First-principles data

We ran r²SCAN on Tb₂GeB₂O₈ (Pbcn) and found that its hole mass parallel to the c-axis is 2.8 mₑ, its b-axis hole mass m_h,b is 4.1 mₑ and its m_h* (∥ a) is 24 mₑ.